First-principles data

Task: estimate the r2SCAN+rVV10 result for the TaSe2–1L-Bi2Te3 interface.
Answer: rigid work of separation 0.272 J m-2, interlayer distance 3.42 Å, work function Φ of the contact 5.62 eV and sheet-induced vacuum level shift -0.273 eV

Q: What does DFT (r2SCAN) give for orthorhombic La2Rh3Ga2 [Cmcm]?
A: The V_zz(Ga) is 3.70 ×10²¹ V/m², the asymmetry parameter of the electric field gradient at Ga is 0.87, the magnitude of C_Q(Ga) is 15.3 MHz and the highest ν_NQR(Ga) is 8.56 MHz.

Q: What does hybrid DFT (HSE06) give for Al on Zr's site next to W on Hf's site in HfZrO4 [Pc] (an ordered alloy)?
A: The (2+/+) level relative to the valence band maximum is 0.74 eV, the (2+/+) level's depth below the conduction band minimum is 4.84 eV, the (+/0) level relative to the valence band maximum is 3.35 eV, the (+/0) level's depth below the conduction band minimum is 2.23 eV, the (0/−) level relative to the valence band maximum is 3.75 eV and the (0/−) level's depth below the conduction band minimum is 1.84 eV.

Q: What does hybrid DFT (HSE06) give for rhombohedral AlGa4NAs4 [R3m]?
A: The N(E) within ~0.2 eV of E_F is 0.018 states/eV per atom.